Computed values

HSE06 + spin-orbit coupling run on ZnLaPO (space group P4/nmm) finished: intrinsic thermopower at 900 K with a scattering rate proportional to the density of states = -754 uV/K
HSE06 + spin-orbit coupling run on In2TeSe2 (space group C2/m) finished: intrinsic thermopower at 600 K with a scattering rate proportional to the density of states = -666 uV/K, intrinsic thermopower at 900 K with a scattering rate proportional to the density of states = -388 uV/K
HSE06 + spin-orbit coupling run on TiSc2Ag2S6 (space group P-31m) finished: intrinsic thermopower at 600 K with a scattering rate proportional to the density of states = 826 uV/K, intrinsic thermopower at 900 K with a scattering rate proportional to the density of states = 543 uV/K
r²SCAN + spin-orbit coupling run on NdPdBi (space group F-43m) (remark: The undoped crystal's own electrons and holes change the coefficient by 10 μV/K or more up to 10¹⁹ per cm³ at 300 K, up to 10¹⁹ at 600 K and up to 10²⁰ at 900 K, and the second set's often at heavier doping and lower temperature too. Those values, of which some even have their sign reversed, hang on the gap, and on giving electrons and holes the same relaxation time. In the DFT code and without spin-orbit coupling, HSE06 gives these bands a gap of 0.35 eV) finished: intrinsic thermopower at 300 K with a scattering rate proportional to the density of states = 222 uV/K, intrinsic thermopower at 600 K with a scattering rate proportional to the density of states = 135 uV/K, intrinsic thermopower at 900 K with a scattering rate proportional to the density of states = 101 uV/K
HSE06 + spin-orbit coupling run on GaAl3As4 (space group P-43m) finished: intrinsic thermopower at 900 K with a scattering rate proportional to the density of states = -903 uV/K
HSE06 + spin-orbit coupling run on Bi4Te3Se3 (space group Cm) finished: intrinsic thermopower at 300 K with a scattering rate proportional to the density of states = -294 uV/K, intrinsic thermopower at 600 K with a scattering rate proportional to the density of states = -196 uV/K, intrinsic thermopower at 900 K with a scattering rate proportional to the density of states = -152 uV/K
r²SCAN + spin-orbit coupling run on beta-Zr2N2S (remark: The undoped crystal's own electrons and holes change the coefficient by 10 μV/K or more up to 10¹⁸ per cm³ at 900 K, and the second set's often at heavier doping and lower temperature too. Those values hang on the gap, and on giving electrons and holes the same relaxation time. r2SCAN usually makes a gap too narrow. HSE06 gives these bands a gap of 1.43 eV) finished: intrinsic thermopower at 600 K with a scattering rate proportional to the density of states = 153 uV/K
r²SCAN + spin-orbit coupling run on AlGaCu2S4 (space group I-4) finished: intrinsic thermopower at 900 K with a scattering rate proportional to the density of states = -936 uV/K